DFT results

## L-Mg2NF
SevenNet-l3i5 (machine-learned potential) results
conventional cell volume: 180.9 Å³
number of formula units Z: 4

## FeMgRbCsH6 (P3m1)
HSE06 hybrid DFT results
conventional cell volume: 158.1 Å³
number of formula units Z: 1

## Ni2AlZr2N5 (P1)
r2SCAN meta-GGA results
conventional cell volume (Z = 8): 877.6 Å³

## AlPS2TeSe (P1)
SCAN+rVV10 results
conventional cell volume (6 atoms): 155.5 Å³

## InDy2Ge2 (P4/mbm)
r2SCAN meta-GGA results
conventional cell volume (10 atoms): 224.8 Å³

## CdPtO4H2 (P21/c)
r2SCAN+rVV10 results
conventional cell volume: 151.0 Å³
number of formula units Z: 2

## VAlFe2 (Cmmm)
GGA-PBEsol results
conventional cell volume (8 atoms): 90.37 Å³

## Te2SO9 (Cmmm)
GGA-PBE results
conventional cell volume: 325.7 Å³
number of atoms in the cell: 24

## L10 CuAu (P4/mmm)
PET-OMat-S (machine-learned potential) results
conventional cell volume: 29.77 Å³
number of atoms in the cell: 2

## Al3NP2 (Pm)
MACE-MPA-0 (machine-learned potential) results
conventional cell volume (Z = 2): 199.8 Å³
volume per atom: 16.65 Å³

## beta-dilithium sulfate (P21/c)
HSE06 hybrid DFT results
conventional cell volume: 331.0 Å³
number of formula units Z: 4

## AgAuTcCl6 (R3)
optB88-vdW results
conventional cell volume (hexagonal axes, 27 atoms): 613.6 Å³
volume per atom: 22.73 Å³

## Pt6MnCr (Fm-3m)
GGA-PBE results
conventional cell volume: 482.2 Å³
number of formula units Z: 4

## AgAlS2 (Ama2)
DFT-LDA results
conventional cell volume (32 atoms): 648.2 Å³

## Al2GaSb2As (P3m1)
SevenNet-l3i5 (machine-learned potential) results
conventional cell volume: 169.4 Å³
number of atoms in the cell: 6
volume per atom: 28.24 Å³

## Sn4Sb3 (Cmmm)
r2SCAN+rVV10 results
conventional cell volume (Z = 2): 399.3 Å³